Calculated properties

Compound	Symmetry	Functional	Density of states at the Fermi energy including spin-orbit interaction [per eV per atom]	Spin-orbit-corrected cohesive energy E_coh [eV atom⁻¹]
Ta5NiRu6	Immm	r2SCAN meta-GGA	0.50	6.93